Simulation summary

Cu7Pb (No. 139)
functional: MACE-MPA-0 (machine-learned potential)
VRH shear modulus G: 27.82 GPa
Hill-averaged Young's modulus: 76.63 GPa
second-order elastic constant C11: 137.4 GPa
second-order elastic constant C12: 80.13 GPa
second-order elastic constant C13: 96.40 GPa
second-order elastic constant C33: 116.2 GPa

BaPdAlIn (No. 160)
functional: PET-MAD-S 1.6 (machine-learned potential)
VRH shear modulus G: 21.74 GPa
Hill-averaged Young's modulus: 57.21 GPa
second-order elastic constant C11: 93.30 GPa
second-order elastic constant C12: 42.39 GPa
second-order elastic constant C13: 36.08 GPa
second-order elastic constant C33: 61.89 GPa

MgCdZn4Te6 (No. 156)
functional: PET-OMAD-S (machine-learned potential)
VRH shear modulus G: 18.53 GPa
Hill-averaged Young's modulus: 48.73 GPa
second-order elastic constant C11: 68.77 GPa
second-order elastic constant C12: 33.51 GPa
second-order elastic constant C13: 26.24 GPa
second-order elastic constant C33: 86.53 GPa

NbAu (Pmma)
functional: PET-OMat-S (machine-learned potential)
VRH shear modulus G: 66.16 GPa
Hill-averaged Young's modulus: 175.9 GPa
ν (Hill average): 0.329
vL (polycrystal): 4.377 km s⁻¹
transverse wave speed cT in a polycrystalline solid: 2.208 km s⁻¹
Debye temperature ΘD from the average sound velocity: 282.6 K

NaLiCd2I6 (No. 8)
functional: PET-MAD-S 1.6 (machine-learned potential)
VRH shear modulus G: 6.35 GPa
Hill-averaged Young's modulus: 16.55 GPa
ν (Hill average): 0.303
vL (polycrystal): 2.245 km s⁻¹
transverse wave speed cT in a polycrystalline solid: 1.194 km s⁻¹
Debye temperature ΘD from the average sound velocity: 118.3 K

Cd3Cu3TeS3Se2 (No. 8)
functional: SevenNet-l3i5 (machine-learned potential)
VRH shear modulus G: 10.50 GPa
Hill-averaged Young's modulus: 29.56 GPa
ν (Hill average): 0.408
vL (polycrystal): 3.587 km s⁻¹
transverse wave speed cT in a polycrystalline solid: 1.414 km s⁻¹
Debye temperature ΘD from the average sound velocity: 165.4 K

Ta4NbV2 (No. 11)
functional: PET-OMat-S (machine-learned potential)
VRH shear modulus G: 26.73 GPa
Hill-averaged Young's modulus: 76.35 GPa
frequency of the highest optical mode at Γ in the computed cell: 202.3 cm⁻¹
ΔH_mix relative to Ta4Nb3 (R-3m) and Ta4V3 (R-3m): 10.46 meV atom⁻¹
ν (Hill average): 0.428
vL (polycrystal): 4.069 km s⁻¹

Mg2HgZnSe4 (No. 82)
functional: PET-OMat-S (machine-learned potential)
VRH shear modulus G: 18.06 GPa
Hill-averaged Young's modulus: 48.00 GPa
frequency of the highest optical mode at Γ in the computed cell: 285.7 cm⁻¹
ΔH_mix relative to Hg3ZnSe4 (I-42m) and Mg3ZnSe4 (I-42m): 4.997 meV atom⁻¹
ν (Hill average): 0.329
vL (polycrystal): 3.820 km s⁻¹

Rb3YI6 (No. 148)
functional: LDA
VRH shear modulus G: 3.27 GPa
Hill-averaged Young's modulus: 9.12 GPa
second-order elastic constant C11: 28.06 GPa
second-order elastic constant C12: 17.61 GPa
second-order elastic constant C13: 9.96 GPa

Co4NiCu5 (No. 8)
functional: PET-OMat-S (machine-learned potential)
VRH shear modulus G: 60.71 GPa
Hill-averaged Young's modulus: 162.5 GPa
ν (Hill average): 0.338
vL (polycrystal): 5.263 km s⁻¹
transverse wave speed cT in a polycrystalline solid: 2.603 km s⁻¹
Debye temperature ΘD from the average sound velocity: 387.1 K

NbNi4 (No. 87)
functional: MACE-MPA-0 (machine-learned potential)
VRH shear modulus G: 84.22 GPa
Hill-averaged Young's modulus: 222.6 GPa
second-order elastic constant C11: 291.0 GPa
second-order elastic constant C12: 153.8 GPa
second-order elastic constant C13: 172.1 GPa
second-order elastic constant C33: 293.9 GPa

ordered Cd0.25Hg0.75S (No. 215), keeping the MgHg3S4 lattice
functional: PBEsol
VRH shear modulus G: 14.42 GPa
Hill-averaged Young's modulus: 40.40 GPa
second-order elastic constant C11: 78.06 GPa
second-order elastic constant C12: 63.18 GPa
second-order elastic constant C44: 22.41 GPa
ν (Hill average): 0.401